## Cu2CdSiTe2S2 (space group C2), at a temperature of 300 K
r2SCAN results
phonon frequency below which 50% of the heat is carried: 27 cm⁻¹
phonon frequency below which 90% of the heat is carried: 50 cm⁻¹

## Ba2La4CuPtO10 (space group Cmmm), at 600 K
r2SCAN results
phonon frequency below which 50% of the heat is carried: 56 cm⁻¹
phonon frequency below which 90% of the heat is carried: 393 cm⁻¹

## lanthanum rhodate (LaRhO3) (space group Pnma), at a temperature of 300 K
r2SCAN results
phonon frequency below which 50% of the heat is carried: 66 cm⁻¹
phonon frequency below which 90% of the heat is carried: 194 cm⁻¹

## Tl2SnAs2S6 (space group P-3), at a temperature of 300 K
r²SCAN+rVV10 results
phonon frequency below which 50% of the heat is carried: 49 cm⁻¹
phonon frequency below which 90% of the heat is carried: 271 cm⁻¹

## YBO2Se (space group Cmc21), at 300 K
r2SCAN results
phonon frequency below which 90% of the heat is carried: 649 cm⁻¹

## Sr2ZnMnO2S2 (space group P3m1), at a temperature of 300 K
r2SCAN results
phonon frequency below which 50% of the heat is carried: 57 cm⁻¹
phonon frequency below which 90% of the heat is carried: 136 cm⁻¹

## NASICON-type CsHf2(PO4)3, at a temperature of 300 K
r2SCAN results
phonon frequency below which 50% of the heat is carried: 59 cm⁻¹
phonon frequency below which 90% of the heat is carried: 170 cm⁻¹

## Y2TeO6 (space group P2_1/c), at a temperature of 300 K
r2SCAN results
phonon frequency below which 50% of the heat is carried: 55 cm⁻¹
phonon frequency below which 90% of the heat is carried: 180 cm⁻¹

## NiGeSe3 (space group C2/m), at 300 K
r²SCAN+rVV10 results
phonon frequency below which 50% of the heat is carried: 61 cm⁻¹
phonon frequency below which 90% of the heat is carried: 118 cm⁻¹

## Se2F (space group P1), at a temperature of 300 K
r²SCAN+rVV10 results
phonon frequency below which 50% of the heat is carried: 30 cm⁻¹
phonon frequency below which 90% of the heat is carried: 103 cm⁻¹

## Ti(PO4)F (space group C2/c), at 300 K
r2SCAN results
phonon frequency below which 50% of the heat is carried: 85 cm⁻¹
phonon frequency below which 90% of the heat is carried: 289 cm⁻¹

## CaZn2Ti2O7 (space group Imm2), at a temperature of 300 K
r2SCAN results
phonon frequency below which 50% of the heat is carried: 70 cm⁻¹
phonon frequency below which 90% of the heat is carried: 236 cm⁻¹

## double perovskite La2NiTiO6, at a temperature of 600 K
r²SCAN+U results
phonon frequency below which 50% of the heat is carried: 53 cm⁻¹
phonon frequency below which 90% of the heat is carried: 196 cm⁻¹

## AgScW2O8 (space group C2/c), at a temperature of 600 K
r2SCAN results
phonon frequency below which 50% of the heat is carried: 57 cm⁻¹
phonon frequency below which 90% of the heat is carried: 649 cm⁻¹

## Cu3(SeO3)2Br2 (space group C2/m), at 300 K
r²SCAN+rVV10 results
phonon frequency below which 50% of the heat is carried: 39 cm⁻¹
phonon frequency below which 90% of the heat is carried: 161 cm⁻¹

## ordered Rb0.5Li0.5CeS2 (space group Cmcm), at a temperature of 600 K
r²SCAN+rVV10 results
phonon frequency below which 50% of the heat is carried: 38 cm⁻¹
phonon frequency below which 90% of the heat is carried: 108 cm⁻¹

## Nb3B2 (space group P4/mbm), at 600 K
r2SCAN results
phonon frequency below which 50% of the heat is carried: 168 cm⁻¹
phonon frequency below which 90% of the heat is carried: 210 cm⁻¹

## YMoN3 (space group Pmc2_1), at a temperature of 600 K
r2SCAN results
phonon frequency below which 50% of the heat is carried: 81 cm⁻¹
phonon frequency below which 90% of the heat is carried: 383 cm⁻¹

## SnTa2O6 (space group C2/c), at 300 K
r2SCAN results
phonon frequency below which 50% of the heat is carried: 51 cm⁻¹
phonon frequency below which 90% of the heat is carried: 289 cm⁻¹

## omeiite (OsAs2) (space group Pnnm), at a temperature of 600 K
r2SCAN results
phonon frequency below which 50% of the heat is carried: 94 cm⁻¹
phonon frequency below which 90% of the heat is carried: 204 cm⁻¹

## NASICON-type RbTi2(PO4)3, at a temperature of 600 K
r2SCAN results
phonon frequency below which 50% of the heat is carried: 157 cm⁻¹
phonon frequency below which 90% of the heat is carried: 411 cm⁻¹

## Cs3Cr2Br9 (space group P63/mmc), at 300 K
r²SCAN+U+rVV10 results
phonon frequency below which 50% of the heat is carried: 23 cm⁻¹
phonon frequency below which 90% of the heat is carried: 51 cm⁻¹

## Pt2AuS4 (space group P2/m), at a temperature of 300 K
r2SCAN results
phonon frequency below which 50% of the heat is carried: 116 cm⁻¹
phonon frequency below which 90% of the heat is carried: 168 cm⁻¹

## cesium iodate (CsIO3) (space group R3m), at a temperature of 300 K
r2SCAN results
phonon frequency below which 50% of the heat is carried: 42 cm⁻¹
phonon frequency below which 90% of the heat is carried: 142 cm⁻¹

## potassium triselenide (K2Se3) (space group Cmc2_1), at a temperature of 300 K
r²SCAN+rVV10 results
phonon frequency below which 50% of the heat is carried: 32 cm⁻¹
phonon frequency below which 90% of the heat is carried: 71 cm⁻¹

## HfV2O6 (space group C2/m), at a temperature of 300 K
r²SCAN+U results
phonon frequency below which 50% of the heat is carried: 58 cm⁻¹
phonon frequency below which 90% of the heat is carried: 317 cm⁻¹

## CdSbP (space group C2), at 300 K
r²SCAN+rVV10 results
phonon frequency below which 50% of the heat is carried: 27 cm⁻¹
phonon frequency below which 90% of the heat is carried: 73 cm⁻¹

## MgCoF6 (space group R-3), at a temperature of 300 K
r²SCAN+U results
phonon frequency below which 50% of the heat is carried: 73 cm⁻¹
phonon frequency below which 90% of the heat is carried: 179 cm⁻¹

## Ba3ScIrO6 (space group R-3c), at a temperature of 600 K
r2SCAN results
phonon frequency below which 50% of the heat is carried: 65 cm⁻¹
phonon frequency below which 90% of the heat is carried: 228 cm⁻¹

## ordered CdSe0.25S0.75 (space group R3m), at a temperature of 300 K
r²SCAN+rVV10 results
phonon frequency below which 50% of the heat is carried: 35 cm⁻¹
phonon frequency below which 90% of the heat is carried: 75 cm⁻¹

## LaZnPO (space group P4/nmm), at a temperature of 600 K
r2SCAN results
phonon frequency below which 50% of the heat is carried: 69 cm⁻¹
phonon frequency below which 90% of the heat is carried: 343 cm⁻¹

## PtN2 (space group Pa-3), at 600 K
r2SCAN results
phonon frequency below which 50% of the heat is carried: 121 cm⁻¹
phonon frequency below which 90% of the heat is carried: 221 cm⁻¹